Simulation summary

[SevenNet-0 (machine-learned potential)] O6Pb2SnTi [P4/mmm]: volume of the conventional unit cell (Z = 1) = 133.1 Å³
[GGA-PBE] Cl7Fe2Na [P2_1]: volume of the conventional unit cell = 720.6 Å³, number of atoms in the cell = 20
[GGA-PBEsol] Hf2MoNb3 [Cmmm]: volume of the conventional unit cell (12 atoms) = 220.4 Å³, volume per atom = 18.36 Å³
[r²SCAN] CaO3Te [R-3]: volume of the conventional unit cell (hexagonal axes) = 1580 Å³, number of formula units Z = 18, volume per atom = 17.55 Å³